Simulation summary

| compound | space group | system | functional | remark | result |
|---|---|---|---|---|---|
| rhombohedral MnPt | R-3m | - | SCAN+rVV10 | not the ground state; doubtful | density of states within about 0.2 eV of the Fermi level 1.121 states/eV per atom; mean Fermi velocity 3.653 10⁵ m/s |
| tetragonal Al2NiRu2 | I4mm | +2.4% uniaxial strain along [001], other dimensions held | GGA-PBEsol | - | density of states within about 0.2 eV of the Fermi level 1.160 states/eV per atom; energy relative to the unstrained cell 6.317 meV/atom; uniaxial stress, positive in tension 6.463 GPa |
| Ru2CuAl3 | Cmmm | - | GGA-PBEsol | - | density of states within about 0.2 eV of the Fermi level 0.317 states/eV per atom; shear modulus (Hill average) 103.6 GPa; Young's modulus (Hill average) 262.6 GPa; Poisson's ratio (Hill average) 0.268; longitudinal speed of sound in a polycrystal 6.662 km/s; transverse speed of sound in a polycrystal 3.752 km/s |
| orthorhombic AlIn2La6Ge | F222 | - | GGA-PBEsol | - | density of states within about 0.2 eV of the Fermi level 0.806 states/eV per atom |
| rhombohedral Au3In2As5 | R3m | on the lattice of In2Au3Sb5 | HISS | - | density of states within about 0.2 eV of the Fermi level 0.529 states/eV per atom |
| tetragonal GaAgZr4 | I422 | -2.4% uniaxial strain along [100], other dimensions held | DFT-LDA | - | density of states within about 0.2 eV of the Fermi level 1.129 states/eV per atom |
| (1 0 0) tetragonal GaPd2CaGe surface | P4/nmm | 8.3 Å film | vdW-DF-cx | - | density of states within about 0.2 eV of the Fermi level 0.536 states/eV per atom |
| orthorhombic MoGeSi | Fdd2 | - | GAM | - | density of states within about 0.2 eV of the Fermi level 0.183 states/eV per atom |
| Zr2MoB6 | P6/mmm | (10-10) surface, 18.6 Å film | SG4 | - | density of states within about 0.2 eV of the Fermi level 0.425 states/eV per atom |
| rhombohedral TiBaH4 | R-3m | - | optB88-vdW | - | density of states within about 0.2 eV of the Fermi level 0.528 states/eV per atom |
| HfTiVN3 | P3m1 | +1.6% biaxial strain in the (0001) plane | PBEsol+SOC | - | density of states within about 0.2 eV of the Fermi level 0.519 states/eV per atom |
| HfZrCN | Pmn21 | - | r2SCAN meta-GGA | - | density of states within about 0.2 eV of the Fermi level 0.212 states/eV per atom |
| NbPtSi | Pnma | (001) surface, 3.7 Å film | GGA-PBEsol | - | density of states within about 0.2 eV of the Fermi level 0.803 states/eV per atom |
| tetragonal NiMnCoFe3 | P4mm | +0.8% biaxial strain in the (001) plane | optB86b-vdW | - | density of states within about 0.2 eV of the Fermi level 1.388 states/eV per atom; spin polarisation near the Fermi level -23.60 %; largest spin moment on one atom 2.685 μB |
| (0 1 0) monoclinic Cu3Co3Ta2 surface | Cm | 3.6 Å film | GGA-PBEsol | - | density of states within about 0.2 eV of the Fermi level 0.805 states/eV per atom; spin polarisation near the Fermi level -40.28 %; largest spin moment on one atom 1.319 μB |
| Ti4O5 | I4/m | +3% uniaxial strain along [001] | HSE06 hybrid DFT | - | density of states within about 0.2 eV of the Fermi level 0.244 states/eV per atom; energy relative to the unstrained cell 11.60 meV/atom; uniaxial stress, positive in tension 12.17 GPa |
| tetragonal MnCaAs | P4/nmm | on the lattice of BaMnAs | HSE06+D3(BJ) | doubtful: it relaxed to a cell whose proportions differ from the given one's by over 8% | density of states within about 0.2 eV of the Fermi level 0.157 states/eV per atom; spin polarisation near the Fermi level -53.96 %; largest spin moment on one atom 4.330 μB |
| trigonal Pt2TiSe6 | P-3m1 | at 8 GPa | GFN1-xTB (tight binding) | - | density of states within about 0.2 eV of the Fermi level 1.176 states/eV per atom |
| hexagonal RuTaC | P-62m | on the lattice of ZrRuC | GGA-PBEsol | - | density of states within about 0.2 eV of the Fermi level 0.576 states/eV per atom |
| tetragonal Bi2Sc2TeSe | P4mm | - | DFT-LDA | - | density of states within about 0.2 eV of the Fermi level 0.165 states/eV per atom |
| TaAg5Zn4 | P4/mmm | - | r2SCAN+rVV10 | - | density of states within about 0.2 eV of the Fermi level 0.352 states/eV per atom |
| tetragonal Mo5TiGe2 | P-4m2 | at 12 GPa | HSE06 hybrid DFT | - | density of states within about 0.2 eV of the Fermi level 0.337 states/eV per atom |
| tetragonal Ni2BaP4 | - | - | LAK | - | density of states within about 0.2 eV of the Fermi level 0.395 states/eV per atom |
| BaO4 | P2/m | on the lattice of SrO4 | r2SCAN+D3(BJ) | doubtful: a missing or small moment may come from starting with too little spin, or none | density of states within about 0.2 eV of the Fermi level 1.160 states/eV per atom |
| Zr2Cu2GeSiSb2 | P-4m2 | on the lattice of Zr2Cu2GeSiAs2 | MN12-SX | - | density of states within about 0.2 eV of the Fermi level 0.111 states/eV per atom |
| tetragonal ditungsten nitride (W2N) | P42/mnm | - | AM05 | - | density of states within about 0.2 eV of the Fermi level 0.632 states/eV per atom |
| trigonal PtCd2SSe2 | P-3m1 | - | GGA-PBEsol | - | density of states within about 0.2 eV of the Fermi level 0.308 states/eV per atom |
| MgYAu2 | Fm-3m | - | HSE06 hybrid DFT | - | density of states within about 0.2 eV of the Fermi level 0.505 states/eV per atom; mean Fermi velocity 8.334 10⁵ m/s |
| tetragonal Pd3Y2Zn | P4/mmm | +2% biaxial strain in the (001) plane, other dimensions held | HSE06 hybrid DFT | doubtful: the k-mesh, or the interpolation on it, may be too coarse | density of states within about 0.2 eV of the Fermi level 0.499 states/eV per atom; energy relative to the unstrained cell 9.266 meV/atom; mean in-plane stress, positive in tension 3.757 GPa |
| rhombohedral GaB4NP4 | R3m | - | r2SCAN meta-GGA | - | density of states within about 0.2 eV of the Fermi level 0.108 states/eV per atom |
| Pt2Al3 | P-3m1 | +2% uniaxial strain along [11-20], other dimensions held | GGA-PBEsol | - | density of states within about 0.2 eV of the Fermi level 0.178 states/eV per atom; energy relative to the unstrained cell 4.607 meV/atom; uniaxial stress, positive in tension 5.027 GPa |
| tetragonal PtCu2Ag | I-4m2 | - | OFR2 | - | density of states within about 0.2 eV of the Fermi level 0.344 states/eV per atom |